[r2SCAN] BaPbSi3O9 [P-6c2]: n(Si 3p) per atom summed over filled states = 0.9, occupied Si 3p band centre relative to the VBM = -4.16 eV, n(O 2p) per atom summed over filled states = 5.1, occupied O 2p band centre relative to the VBM = -2.41 eV
[r2SCAN] monoclinic Sc8SiTe3 [Pm]: shortest Sc–Si bond length = 2.74 Å, shortest Sc–Te bond length = 2.84 Å
[G₀W₀@r2SCAN] MgHg3S4 [P-43m]: calculated difference between the direct and fundamental G0W0 band gaps without excitonic effects = 0.00 eV
[r2SCAN with spin–orbit coupling] double perovskite Ca2InSbO6, holes (remark: The holes are so heavy that they may hop rather than move in bands, which the calculation assumes): Seebeck coefficient α for a doping density of 1e+18/cm³ at 300 K = 734 μV/K, Seebeck coefficient α for a doping density of 1e+19/cm³ at 300 K = 536 μV/K, Seebeck coefficient α for a doping density of 1e+20/cm³ at 300 K = 339 μV/K, Seebeck coefficient α for a doping density of 1e+21/cm³ at 300 K = 155 μV/K